Computed values

PBEsol+DMFT at 600 K, paramagnetic predicts that CrCsN$_{2}$ in Fd$\bar{3}$m has a DMFT mass enhancement of 1.24, a γ per formula unit (DMFT) of 5.2 mJ/(mol K²), a largest unscreened (instantaneous) local moment along one axis within DMFT of 1.79 μ_B, a max. long-lived local moment m$_{z}$ (DMFT, PM phase) of 0.22 μ_B and a DMFT-calculated electronic gap of the paramagnet of 0.0 eV.
PBEsol+DMFT at 600 K, paramagnetic predicts that MgCu$_{6}$O$_{8}$ in Fm$\bar{3}$m has a DMFT mass enhancement of 2.74, a γ per formula unit (DMFT) of 43.1 mJ/(mol K²), a largest unscreened (instantaneous) local moment along one axis within DMFT of 0.87 μ_B, a max. long-lived local moment m$_{z}$ (DMFT, PM phase) of 0.36 μ_B and a DMFT-calculated electronic gap of the paramagnet of 0.0 eV.